Computed values

Q: What does r2SCAN shifted to the HSE06 gap give for SrAlH4I (C2/m, No. 12)?
A: The direct absorption edge (α = 1 μm⁻¹) is 5.07 eV, the calculated absorption onset energy minus bandgap is 0.65 eV, the direct absorption edge (α = 10 μm⁻¹) is 5.30 eV, the α at 589 nm (direct transitions only) is 0.00 per μm and the theoretical maximum power conversion efficiency of a 0.5 μm thick solar cell from direct absorption is 0.0 %.

Q: What does HSE06 give for Li2Cr2O7·2H2O (C2/c, No. 15)?
A: The calculated minimum direct energy gap is 4.22 eV and the calculated electronic band gap Eg with SOC included is 4.10 eV.

Task: estimate the r2SCAN+rVV10 shifted to the HSE06 gap result for Tl2USnTe4 (P2/m, No. 10).
Answer: calculated absorption onset energy minus bandgap 0.55 eV, direct absorption edge (α = 10 μm⁻¹) 2.02 eV, α at 589 nm (direct transitions only) 17 per μm and theoretical maximum power conversion efficiency of a 0.5 μm thick solar cell from direct absorption 16.5 %

Q: What does HSE06 give for the (100) half-Heusler YNiSb surface (half a plane of Ni termination above YSb, from the bulk band edges)?
A: The surface electron affinity (EA) is 3.26 eV.

Q: What does r2SCAN with HSE06 band edges give for a vacancy on the Ga sublattice in Sr2GaNbO6 (I4/m, No. 87)?
A: The (+/3-) thermodynamic transition level above the valence band edge is 1.27 eV and the (+/3-) thermodynamic transition level below the conduction band edge is 3.69 eV.

Task: estimate the MS-B86bl result for Hf5NbN6 (R32, No. 155).
Answer: near-Fermi-level density of states (DOS, window half-width ≈ 0.4 eV) 0.275 states/eV per atom

Task: estimate the r2SCAN+rVV10 shifted to the HSE06 gap result for Cs3AgSe (P21/m, No. 11).
Answer: direct absorption edge (α = 10 μm⁻¹) 0.63 eV and theoretical maximum power conversion efficiency of a 0.5 μm thick solar cell from direct absorption 0.7 %

Q: What does r2SCAN+rVV10 give for anti-K2NiF4-type Ba4As2O (remark: has imaginary modes)?
A: The largest imaginary phonon frequency is -94 cm^-1, the max. phonon frequency is 404 cm^-1 and the highest LO phonon frequency at Γ is 301 cm^-1.

Q: What does r2SCAN+rVV10 give for C9H14O4S (P-1, No. 2)?
A: The modulus of rigidity is 5.7 GPa, the Young's modulus of elasticity is 14.9 GPa, the Poisson ratio is 0.31, the mass density is 1.52 g/cc, the inverse volume compressibility is 12.8 GPa and the universal elastic anisotropy index is 3.1.

Task: estimate the r2SCAN+rVV10 result for Sr3PbH2 (Cmcm, No. 63).
Answer: mean Bader basin volume V_Bader of Sr 22.6 Å³, mean Bader basin volume V_Bader of Pb 69.3 Å³ and mean Bader basin volume V_Bader of H 12.6 Å³

Q: What does PBEsol give for NbRh2 (Cmcm, No. 63)?
A: The wavenumber of the lowest-lying optical phonon at the Brillouin zone centre (negative if imaginary) is 92.26 cm^-1.

Task: estimate the r2SCAN+U result for MgV2O4 (Pbcm, No. 57).
Answer: E above hull 62 meV/atom and mass density 4.67 g/cc
Experiment gives MgV2O4 (spinel, Fd-3m) a density of 4.246 g/cm³ (X-ray density).

Q: What does MACE-MPA-0 (machine-learned potential) give for AgLiCdO2 (P3m1, No. 156) (remark: without LO-TO splitting)?
A: The highest-frequency Γ mode without LO–TO splitting is 471 cm^-1.

Q: What does HSE06 give for a complex of substitutional Al on the Zn site and substitutional Li on the Zn site in B4 ZnO (remark: Li_Zn probably holds its hole too weakly here)?
A: The Eb (Al_Zn^• + Li_Zn′ -> (Al_Zn–Li_Zn)^×, positive means attraction) is 0.55 eV.

Q: What does HSE06 give for substitutional Sb on the Ge site in La3CuGeSe7 (P63, No. 173)?
A: The (+/0) thermodynamic transition level above the valence band edge is 1.29 eV, the (+/0) thermodynamic transition level below the conduction band edge is 0.86 eV, the (0/-) thermodynamic transition level above the valence band edge is 1.48 eV and the (0/-) thermodynamic transition level below the conduction band edge is 0.66 eV.

Q: What does r2SCAN+rVV10 give for the Pt(111)/1L-GaTe contact?
A: The unrelaxed work of separation W_sep is 1.279 J m⁻², the out-of-plane spacing between the 2D layer and the electrode is 2.421 Å, the work function Φ of the contact is 5.819 eV and the vacuum level shift on adding the 2D layer is -1.356 eV.

Task: estimate the r2SCAN with HSE06 band edges result for the Cu interstitial in hexagonal-diamond Ge.
Answer: (+/0) thermodynamic transition level above the valence band edge 0.38 eV and (+/0) thermodynamic transition level below the conduction band edge 0.01 eV
Experimentally, Ge (Fd-3m) has a defect level above the valence band of 0.23 eV (single crystal, for Cu, interstitial, deep donor, DLTS).

Task: estimate the r2SCAN+rVV10 result for Cs4Tc6S13 (C2/c, No. 15).
Answer: atomic volume 24.8 Å^3/atom

Q: What does r2SCAN give for the (10-17) surface of ThUC2 (R-3m)?
A: The workfunction is 2.55 eV.

Q: What does r2SCAN give for Mg15Mn (P-6m2, No. 187)?
A: The modulus of rigidity is 25.1 GPa, the Young's modulus of elasticity is 62.4 GPa, the Poisson ratio is 0.24, the mass density is 1.98 g/cc, the inverse volume compressibility is 40.7 GPa and the universal elastic anisotropy index is 0.10.

Q: What does rev-vdW-DF2 give for YI2 (I4/mmm, No. 139)?
A: The atomic volume is 32.9 Å^3/atom.

Task: estimate the r2SCAN result for TiTa (P21/m, No. 11).
Answer: magnetic moment per atom 0.02 Bohr magnetons per atom

Q: What does r2SCAN+rVV10 give for UTe2Br2 (C2/m)?
A: The effective mass of holes in a direction inclined at 2° to [101] is 0.77 m_0, the effective mass of holes in the [10−1] direction is 1.1 m_0 and the hole effective mass along the b axis is 22 m_0.

Q: What does HSE06 give for a complex of substitutional C on the O site and substitutional Sn on the Hf site in monoclinic HfO2 (remark: the host may rearrange around C_O–Sn_Hf(+6); C_O–Sn_Hf(+6) may not be converged; shallow levels aren't counted)?
A: The highest stable charge state is 6 e.